- Zn2SnSb2 (I4cm): r2SCAN+rVV10 E_hull 112 meV atom⁻¹, cohesive energy Ec 2.44 eV/atom, DOS(EF) 0.22 per eV per atom, unenhanced Sommerfeld coefficient γ 2.55 mJ/(mol K²), ρ_calc 6.54 g/cm3, energy of formation including the spin-orbit interaction 0.046 eV/atom
- Y3In3Al (C2/m): DFT-r2SCAN E_hull 30 meV atom⁻¹, cohesive energy Ec 3.89 eV/atom, DOS(EF) 0.53 per eV per atom, unenhanced Sommerfeld coefficient γ 8.75 mJ/(mol K²), ρ_calc 5.80 g/cm3
- FeNi (Pnma): DFT-r2SCAN E_hull 52 meV atom⁻¹, cohesive energy Ec 4.71 eV/atom, DOS(EF) 0.74 per eV per atom, unenhanced Sommerfeld coefficient γ 3.50 mJ/(mol K²), ρ_calc 8.44 g/cm3 [measured: FeNi (tetrataenite, P4/mmm): density = 8.275 g/cm³ (calculated from cell)]
- Ni3RuGe2 (Pmc21): DFT-r2SCAN E_hull 16 meV atom⁻¹, cohesive energy Ec 4.91 eV/atom, DOS(EF) 0.39 per eV per atom, unenhanced Sommerfeld coefficient γ 5.52 mJ/(mol K²), ρ_calc 9.52 g/cm3
- Pd8Ag2Bi (C2/m): DFT-r2SCAN E_hull 3 meV atom⁻¹, cohesive energy Ec 3.84 eV/atom, DOS(EF) 0.44 per eV per atom, unenhanced Sommerfeld coefficient γ 11.4 mJ/(mol K²), ρ_calc 11.98 g/cm3, energy of formation including the spin-orbit interaction -0.112 eV/atom
- ZrZn2Si (P4/mmm): DFT-r2SCAN E_hull 81 meV atom⁻¹, cohesive energy Ec 3.74 eV/atom, DOS(EF) 0.24 per eV per atom, unenhanced Sommerfeld coefficient γ 2.28 mJ/(mol K²), ρ_calc 6.59 g/cm3
- La6Au2CN (P2_1/c): DFT-r2SCAN E_hull 15 meV atom⁻¹, cohesive energy Ec 5.04 eV/atom, DOS(EF) 0.75 per eV per atom, unenhanced Sommerfeld coefficient γ 17.7 mJ/(mol K²), ρ_calc 7.93 g/cm3, energy of formation including the spin-orbit interaction -0.769 eV/atom
- Mg2Ir2Ga (Immm): DFT-r2SCAN E_hull 36 meV atom⁻¹, cohesive energy Ec 4.59 eV/atom, DOS(EF) 0.33 per eV per atom, unenhanced Sommerfeld coefficient γ 3.85 mJ/(mol K²), ρ_calc 9.90 g/cm3, energy of formation including the spin-orbit interaction -0.473 eV/atom
- Pu2TcPt3Si4 (P-4m2): DFT-r2SCAN E_hull 0.0 meV atom⁻¹, cohesive energy Ec 5.83 eV/atom, DOS(EF) 0.51 per eV per atom, unenhanced Sommerfeld coefficient γ 11.9 mJ/(mol K²), ρ_calc 12.28 g/cm3, energy of formation including the spin-orbit interaction -0.978 eV/atom
- Cr2Ni9Ge (P4/mmm): DFT-r2SCAN E_hull 22 meV atom⁻¹, cohesive energy Ec 4.45 eV/atom, DOS(EF) 1.02 per eV per atom, unenhanced Sommerfeld coefficient γ 28.9 mJ/(mol K²), ρ_calc 8.88 g/cm3
- LaAlBr (R-3m): r2SCAN+rVV10 E_hull 17 meV atom⁻¹, cohesive energy Ec 4.48 eV/atom, DOS(EF) 0.44 per eV per atom, unenhanced Sommerfeld coefficient γ 3.09 mJ/(mol K²), ρ_calc 4.50 g/cm3
- PtRhTe2 (R3m): r2SCAN+rVV10 E_hull 118 meV atom⁻¹, cohesive energy Ec 4.51 eV/atom, DOS(EF) 0.54 per eV per atom, unenhanced Sommerfeld coefficient γ 5.08 mJ/(mol K²), ρ_calc 10.21 g/cm3, energy of formation including the spin-orbit interaction -0.251 eV/atom
- PrNiO3 (Pnma): r2SCAN+U E_hull 0.0 meV atom⁻¹, DOS(EF) 0.12 per eV per atom, unenhanced Sommerfeld coefficient γ 1.45 mJ/(mol K²), ρ_calc 7.31 g/cm3, μ_net without 4f moments 1 μB per formula unit
- Mg3AuGa (C2/m): DFT-r2SCAN E_hull 69 meV atom⁻¹, cohesive energy Ec 2.59 eV/atom, DOS(EF) 0.33 per eV per atom, unenhanced Sommerfeld coefficient γ 3.90 mJ/(mol K²), ρ_calc 5.74 g/cm3, energy of formation including the spin-orbit interaction -0.317 eV/atom
- Ni12As5 (I4/m): DFT-r2SCAN E_hull 0.0 meV atom⁻¹, cohesive energy Ec 4.35 eV/atom, DOS(EF) 0.59 per eV per atom, unenhanced Sommerfeld coefficient γ 23.8 mJ/(mol K²), ρ_calc 8.83 g/cm3
- YSc5Ni2 (Cmcm): DFT-r2SCAN E_hull 93 meV atom⁻¹, cohesive energy Ec 4.36 eV/atom, DOS(EF) 0.95 per eV per atom, unenhanced Sommerfeld coefficient γ 17.92 mJ/(mol K²), ρ_calc 4.08 g/cm3